Computed values

Task: estimate the r2SCAN meta-GGA result for monoclinic Ag2La4Ru (No. 12).
Answer: resistivity times mean free path along worst axis 26.6 ×10⁻¹⁶ Ω m²

Task: estimate the r2SCAN meta-GGA result for tetragonal Pd8Sb (No. 139).
Answer: resistivity times mean free path along worst axis 9.82 ×10⁻¹⁶ Ω m²

Task: estimate the r2SCAN meta-GGA result for monoclinic Au4Ba3Mg2 (No. 12).
Answer: resistivity times mean free path along worst axis 28.2 ×10⁻¹⁶ Ω m²

Task: estimate the r2SCAN meta-GGA result for tetragonal Al3Co2Rh (No. 123).
Answer: resistivity times mean free path along worst axis 39.7 ×10⁻¹⁶ Ω m²

Q: What does r2SCAN meta-GGA give for FeB-type SiZr?
A: The resistivity times mean free path along worst axis is 33.0 ×10⁻¹⁶ Ω m².

Q: What does r2SCAN meta-GGA give for hexagonal AgLuSn (No. 189)?
A: The resistivity times mean free path along worst axis is 97.6 ×10⁻¹⁶ Ω m².

Q: What does r2SCAN meta-GGA give for monoclinic AgBa8Zn2 (No. 12)?
A: The resistivity times mean free path along worst axis is 50.4 ×10⁻¹⁶ Ω m² and the spin polarisation of current is -5 %.

Task: estimate the r2SCAN meta-GGA result for V5S6 (P-31c).
Answer: resistivity times mean free path along worst axis 110 ×10⁻¹⁶ Ω m² and spin polarisation of current 99 %

Task: estimate the r2SCAN meta-GGA result for tetragonal AgBa2Pd4Sb3 (No. 115).
Answer: resistivity times mean free path along worst axis 34.4 ×10⁻¹⁶ Ω m²

Task: estimate the r2SCAN meta-GGA result for tetragonal Ge3Ni4SiY2 (No. 115).
Answer: resistivity times mean free path along worst axis 18.4 ×10⁻¹⁶ Ω m²

Task: estimate the r2SCAN meta-GGA result for orthorhombic AlLu2Si2 (No. 71).
Answer: resistivity times mean free path along worst axis 25.3 ×10⁻¹⁶ Ω m²

Task: estimate the r2SCAN meta-GGA result for tetragonal NbPtTa2 (No. 131).
Answer: resistivity times mean free path along worst axis 14.3 ×10⁻¹⁶ Ω m²

Q: What does r2SCAN meta-GGA give for tetragonal BaGe2Mn2 (No. 139)?
A: The resistivity times mean free path along worst axis is 181 ×10⁻¹⁶ Ω m².

Task: estimate the r2SCAN meta-GGA result for Y2MnPt9 (P4/mmm).
Answer: resistivity times mean free path along worst axis 17.4 ×10⁻¹⁶ Ω m² and spin polarisation of current -5 %

Task: estimate the r2SCAN+U result for A-site-ordered BaMn2O6Pr.
Answer: resistivity times mean free path along worst axis 31.0 ×10⁻¹⁶ Ω m² and spin polarisation of current 100 %

Q: What does r2SCAN meta-GGA give for orthorhombic AlAu2Sr (No. 62)?
A: The resistivity times mean free path along worst axis is 28.6 ×10⁻¹⁶ Ω m².

Q: What does r2SCAN meta-GGA give for trigonal As2Cu3Pd4 (No. 164)?
A: The resistivity times mean free path along worst axis is 29.9 ×10⁻¹⁶ Ω m².

Task: estimate the r2SCAN meta-GGA result for orthorhombic Fe6MnV5 (No. 65).
Answer: resistivity times mean free path along worst axis 12.4 ×10⁻¹⁶ Ω m² and spin polarisation of current 0.0 %

Q: What does r2SCAN meta-GGA give for tetragonal BiMgPt5 (No. 123)?
A: The resistivity times mean free path along worst axis is 19.0 ×10⁻¹⁶ Ω m².

Task: estimate the r2SCAN+rVV10 result for orthorhombic AsLa2Pd (No. 63).
Answer: resistivity times mean free path along worst axis 92.4 ×10⁻¹⁶ Ω m²

Task: estimate the r2SCAN meta-GGA result for orthorhombic Au2Ba5NPd (No. 36).
Answer: resistivity times mean free path along worst axis 105 ×10⁻¹⁶ Ω m²

Q: What does r2SCAN meta-GGA give for monoclinic Co2Pt5Rh5 (No. 12)?
A: The resistivity times mean free path along worst axis is 9.72 ×10⁻¹⁶ Ω m² and the spin polarisation of current is 0.0 %.

Q: What does r2SCAN meta-GGA give for monoclinic CeNa5O5 (No. 12)?
A: The resistivity times mean free path along worst axis is 72.7 ×10⁻¹⁶ Ω m² and the spin polarisation of current is -99 %.

Q: What does r2SCAN+rVV10 give for Ba6As3O2 (I4/mmm)?
A: The resistivity times mean free path along worst axis is 337 ×10⁻¹⁶ Ω m².